Calculated properties

r²SCAN predicts that AmCmV2O8 (space group I-4m2) has an electron density-of-states effective mass of 23 m0, an effective DOS N_c (T = 300 K) of 2.7e+21 cm⁻³, a splitting between the lowest CB and the next like-spin CB of 0.00 eV, a valence band DOS mass of 28 m0, a VB effective density of states at room temperature of 3.7e+21 cm⁻³ and a VB1–VB2 splitting in the spin channel of the VBM of 0.00 eV.

vdW-DF-cx predicts that HfRu3C (space group Pm-3m) has an electronic density of states near the Fermi level (within about 0.4 eV) of 0.335 states/eV per atom.

r²SCAN gives CrRuP (space group Pnma) a modulus of elasticity in shear of 111 GPa, an E-modulus of 279 GPa, a ν of 0.25, a calculated density of 7.63 g/cm^3, a bulk modulus of elasticity of 186 GPa and an A^U of 0.11.

r²SCAN predicts that Sr3Al2SnO9 (space group P-3m1) has an elastic constant C11 of 271 GPa, an elastic constant C12 of 107 GPa, an elastic constant C13 of 112 GPa, an elastic constant C33 of 271 GPa, an elastic constant C44 of 81.6 GPa and an elastic constant C14 of -6.4 GPa.

r²SCAN+rVV10 with HSE06 band edges gives Ba3P14(10-1) [P21/c] deposited on BaAgSb(10-12) [P63/mmc] a hole barrier from Ba3P14 into BaAgSb of -2.15 eV and an electron barrier from BaAgSb into Ba3P14 of -0.0653 eV.

r²SCAN+U predicts that Eu2FeH6 (space group Fm-3m) has an exchange stiffness constant of 1.0 pJ/m.

r²SCAN predicts that MgHg3S4 (space group P-43m) has a modulus of elasticity in shear of 16 GPa and an E-modulus of 43 GPa.

r²SCAN predicts that CsCaCuF6 (space group Imma) has a Cs 5p orbital occupancy per atom of 6.0, an occupied Cs 5p band centre relative to the VBM of -4.55 eV, a Cu 3d orbital occupancy per atom of 8.7, an occupied Cu 3d band centre relative to the VBM of -3.27 eV, a F 2p orbital occupancy per atom of 5.7 and an occupied F 2p band centre relative to the VBM of -1.76 eV.

r²SCAN with HSE06 band edges predicts that N(Si) in orthorhombic inverse perovskite Ca3SiO (space group Pnma) (defect formation energy minimized over growth conditions) has a formation energy at the VBM for charge state +1 of 2.09 eV, a formation energy at the VBM for charge state 0 of 2.52 eV and a formation energy at the VBM for charge state -1 of 3.39 eV.

SevenNet-0 (machine-learned potential) predicts that CsVCl6 (space group C2/m) has a formation energy from the elements of -1.36 eV/atom.

r²SCAN gives ScW4Mo5 (space group P4/mmm) a Sc 3d orbital occupancy per atom of 1.9, a Sc 3d-band center vs. E_F (occupied states) of -1.23 eV, a W 5d orbital occupancy per atom of 4.8, a W 5d-band center vs. E_F (occupied states) of -2.87 eV, a Mo 4d orbital occupancy per atom of 5.3 and a Mo 4d-band center vs. E_F (occupied states) of -2.53 eV.

r²SCAN+rVV10 gives RbK2AlP2 (space group Ibam) a formation energy from the elements of -0.61 eV/atom.

r²SCAN+U gives SrMnF6 (space group R-3) a m(Mn) of 2.50 μB.

HSE06+BSE gives Ba2SrSi3O9 (space group R-3m) a BSE refractive index at 589 nm of 1.967.

r²SCAN predicts that Hf3Pd2Zn4 (space group C2/m) has an ε_1 at 633 nm of -3.1 and an imaginary part of the dielectric constant at a wavelength of 633 nm of 23.

r²SCAN gives RaMn2P2 (space group I4/mmm) an average volume per atom of 22.2 Å3/atom.

r²SCAN+rVV10 predicts that CaLa2YSb4 (space group P2/m) has an unscreened Drude plasma frequency ħω_p of 2.56 eV, a minimum unscreened plasma energy over polarizations of 2.41 eV, a lowest-energy plasmon of 13.92 eV, an α_s (opaque sample) of 63 %, a light transmittance τ_v of a 10 nm layer of 51 % and a width of the hyperbolic region of 0.00 eV.

rVV10 predicts that 1T-VSe2 (space group P-3m1) (uniaxial strain ∥ [0001]: +1%) has a lowest optical phonon frequency at Γ (imaginary shown as negative) of 134.9 cm-1.

GGA-PBEsol predicts that SrCaAu2Ga2 (space group P-3m1) (uniaxial strain ∥ [1-100]: -0.75%) has a lowest optical phonon frequency at Γ (imaginary shown as negative) of 57.65 cm-1.

r²SCAN gives Y2FeAuC (space group P4/mmm) a ρλ along the worst axis of 24.8 ×10⁻¹⁶ Ω m².

r²SCAN+rVV10 predicts that BaSrZn3 (space group Cmcm) has a Ba 5p orbital occupancy per atom of 6.0, a Ba 5p-band center vs. E_F (occupied states) of -14.19 eV, a Zn 3d orbital occupancy per atom of 10 and a Zn 3d-band center vs. E_F (occupied states) of -7.33 eV.

HSE06 + spin-orbit coupling gives electron carriers in CaPdP2O7 (space group Imma) a Seebeck coefficient at room temperature and a carrier concentration of 1e+18 cm⁻³ of -688 uV/K, a Seebeck coefficient at room temperature and a carrier concentration of 1e+19 cm⁻³ of -489 uV/K, a Seebeck coefficient at room temperature and a carrier concentration of 1e+20 cm⁻³ of -291 uV/K and a Seebeck coefficient at room temperature and a carrier concentration of 1e+21 cm⁻³ of -102 uV/K.

HSE gives Rb4Au6S5 (space group P-62c) a calculated minimum direct energy gap of 2.44 eV, a calculated band gap including spin-orbit coupling of 2.32 eV and a calculated direct gap E_g,dir with spin-orbit coupling included of 2.32 eV.

r²SCAN predicts that VBe12 (space group I4/mmm) has a modulus of elasticity in shear of 155 GPa, an E-modulus of 334 GPa, a ν of 0.08, a calculated density of 2.45 g/cm^3, a bulk modulus of elasticity of 132 GPa and an A^U of 0.09. As measured, it has a density of 2.35 g/cm³.

r²SCAN shifted to the HSE06 gap predicts that RbH3Te (space group Pnnm) has a refractive index for 589 nm light polarised parallel to the a-axis of 2.77, a refractive index n_b at 589 nm of 1.95 and a n (E ∥ c, λ = 589 nm) of 1.90.

r²SCAN gives Cu5Sn4 (space group P21/c) an average volume per atom of 17.5 Å3/atom.

r²SCAN gives the Li(Ga)–Li(Ga) pair in wurtzite GaN a metastable (2−/3−) level relative to the valence band maximum of 0.96 eV.

r²SCAN+rVV10 gives AgAuGa2Te4 (space group I-4) an energy separation between the two highest valence bands of 0.08 eV.

r²SCAN predicts that TbAgTe2 (space group P-421m) has an ordinary refractive index of 3.199 and a n (E ∥ c) of 3.065.

r²SCAN+rVV10 gives Ge0.24Sb0.36Te0.4 glass (remark: a learned potential made the glass) a mass density (ρ) of 5.768 g/cm^3, an E-modulus of 26.528 GPa, a mean coordination number ⟨r⟩ of 2.920, a bond length averaged over all bonds of 2.785 angstrom and a formation energy of 0.071 eV/atom.

r²SCAN predicts that W7Mo4Cr (space group P1) has a magnitude of the spin contribution to the tungsten magnetic moment in the presence of SOC of 0.11 μB and a magnitude of the spin contribution to the chromium magnetic moment in the presence of SOC of 1.64 μB.

r²SCAN gives Li2CaSi (space group Pmmn) a wavelength of the reflectance dip of 420 nm and a reflectance R(λ_dip) of 45 %.